Calculations on Zr3OsC (P4/mmm) with DFT-r2SCAN yield a volume of the conventional unit cell (Z = 1) of 85.55 Å³.
With SevenNet-0 (machine-learned potential), we obtain for Ba2Mg3Ga (No. 166) a volume of the conventional unit cell (hexagonal axes, Z = 3) of 558.1 Å³.
With PET-OMat (a learned potential that was trained on PBE), at its own relaxed structure and not DFT's, we obtain for antimony(III,V) oxide (No. 33) a volume of the conventional unit cell (24 atoms) of 325.7 Å³ and a volume per atom of 13.57 Å³.
Calculations on La3SbTe2 (No. 164) with r2SCAN+rVV10 yield a volume of the conventional unit cell (Z = 1) of 204.5 Å³ and a volume per atom of 34.09 Å³.
With DFT-PBEsol, we obtain for ZrWNbC3 (No. 156) a volume of the conventional unit cell (Z = 1) of 67.31 Å³.
With HSE06+D3, we obtain for Bi4GeTe6S (P-3m1) a volume of the conventional unit cell (Z = 1) of 359.0 Å³.
With DFT-r2SCAN, we obtain for pyrochlore Hg2Nb2O7 a volume of the conventional unit cell (Z = 8) of 1152 Å³ and a volume per atom of 13.09 Å³.
Calculations on C15H11BF2N2 (No. 15) with r2SCAN+rVV10 yield a volume of the conventional unit cell (124 atoms) of 1210 Å³.
Calculations on Ti4N5 (C2/m) with DFT-HSE06 yield a volume of the conventional unit cell (18 atoms) of 183.4 Å³.
With r2SCAN+rVV10, we obtain for PbSnI4 (No. 12) a volume of the conventional unit cell of 497.9 Å³ and a number of formula units Z of 2.
With MACE-MPA-0 (machine-learned potential), we obtain for FeNi (No. 166) a volume of the conventional unit cell (hexagonal axes) of 68.58 Å³ and a number of formula units Z of 3.
With SOGGA, we obtain for CuZnAs (No. 186) a volume of the conventional unit cell (6 atoms) of 103.6 Å³.
Calculations on Au8Al3 (R-3c) with DFT-r2SCAN yield a volume of the conventional unit cell (hexagonal axes) of 2212 Å³, a number of atoms in the cell of 132 and a volume per atom of 16.76 Å³.
Calculations on Fe6BP2 (No. 189) with revTPSS yield a volume of the conventional unit cell (9 atoms) of 90.90 Å³ and a volume per atom of 10.10 Å³.
Calculations on Ca3VN3 (No. 63) with DFT-PBEsol yield a volume of the conventional unit cell of 433.8 Å³ and a number of atoms in the cell of 28.
Calculations on KTi2F7 (C2/c) with r2SCAN+U yield a volume of the conventional unit cell of 636.0 Å³ and a number of atoms in the cell of 40.
Calculations on HfTi2N3 (P2/m) with r2SCAN+SOC yield a volume of the conventional unit cell (12 atoms) of 123.3 Å³.
With r2SCAN+U, we obtain for Ni3Mo2O8(TeO3) (C2/m) a volume of the conventional unit cell (68 atoms) of 825.5 Å³ and a volume per atom of 12.14 Å³.
Calculations on Cs4ClF3 (No. 221) with DFT-PBEsol yield a volume of the conventional unit cell of 248.9 Å³ and a number of formula units Z of 1.
Calculations on pyrophanite (manganese(II) titanate) with r2SCAN0 yield a volume of the conventional unit cell (hexagonal axes) of 321.3 Å³ and a number of atoms in the cell of 30.
Calculations on AlTe2 (No. 2) with HSE06+D3 yield a volume of the conventional unit cell (6 atoms) of 201.8 Å³ and a volume per atom of 33.64 Å³.
Calculations on BaCa2P2 (No. 164) with PBE0 yield a volume of the conventional unit cell (Z = 1) of 154.0 Å³.
With DFT-PBEsol, we obtain for Ga3O4Cl (P4/mmm) a volume of the conventional unit cell (8 atoms) of 100.3 Å³ and a volume per atom of 12.54 Å³.
With DFT-r2SCAN, we obtain for Ti2NbNi3Cu3Al3 (No. 44) a volume of the conventional unit cell of 314.3 Å³ and a number of formula units Z of 2.